MgRh4Ga3 in Cmmm | PBEsol+DMFT | Sommerfeld coefficient 3.328 mJ/(mol K²)
Ba6Au2Zn in Fmmm | r2SCAN+rVV10 | energy above the ground-state hull 0.0 meV/atom | crystal binding energy relative to isolated atoms 2.92 eV per atom | electronic density of states at the Fermi level N(EF) 0.93 per eV per atom | bare linear specific-heat coefficient γb 19.62 mJ/(mol K²) | crystal density 5.76 g/cc | energy of formation including the spin-orbit interaction -0.397 eV per atom